With PET-OMat-S (machine-learned potential), we obtain for SnO₂ (stannic oxide) (#15) a volume of the conventional unit cell (Z = 8) of 401.6 Å³ and a volume per atom of 16.73 Å³.
With SCAN, we obtain for fcc zinc a volume of the conventional unit cell (4 atoms) of 55.53 Å³.
With BEEF-vdW, we obtain for Cu₄TeSe₅ (#87) a volume of the conventional unit cell (20 atoms) of 393.2 Å³.
Calculations on Ce3Co11B4 (P6/mmm) with DFT (r2SCAN) yield a volume of the conventional unit cell of 214.6 Å³ and a number of atoms in the cell of 18.